First-principles data

GaTi2SbO8 (Immm) by r²SCANh → net moment per formula unit 0.00 μB
PbSn2BrF5 (P4mm) by r²SCAN+rVV10 → net moment per formula unit 0.00 μB
tetragonal Hf$_2$GeO$_2$ (#139) by r2SCAN → net moment per formula unit 0.3 μB
orthorhombic Na$_9$N$_3$I$_8$ (#71) by PBE → net moment per formula unit 0.00 μB
tetragonal SnCo$_2$Cu (#123) by r2SCAN (remark: doubtful: it relaxed to a cell whose proportions differ from the given one's by over 8%; another spin order may be lower) → net moment per formula unit 3.16 μB
hexagonal CoRu$_9$ (#187) by PBEsol (remark: another spin order may be lower) → net moment per formula unit 1.39 μB
orthorhombic Fe$_3$B (#62) by r2SCAN → net moment per formula unit 7.18 μB
cubic SnPtNb (#216) by PBE → net moment per formula unit 0.89 μB
Ti3TaMo (C2/m) by r2SCAN → net moment per formula unit 0.00 μB
orthorhombic Mn$_3$Cu$_2$Se$_4$ (#33) by r2SCAN → net moment per formula unit 0.00 μB
tetragonal IrN$_4$F$_2$ (#88) by r²SCAN+rVV10 → net moment per formula unit 0.00 μB
zinc-blende ScP by r²SCAN+rVV10 → net moment per formula unit 0.00 μB
Lu2Mg5O8 (I4/mmm) by r2SCAN → net moment per formula unit 0.00 μB
KGeVSe3 (P21/m) by r²SCAN+rVV10 → net moment per formula unit 2.00 μB
rhombohedral Y$_2$NiGeO$_6$ (#148) by PBEsol+SOC (remark: another spin order may be lower) → net moment per formula unit 2.00 μB
orthorhombic AuCsS (#63) by vdW-DF-cx → net moment per formula unit 0.00 μB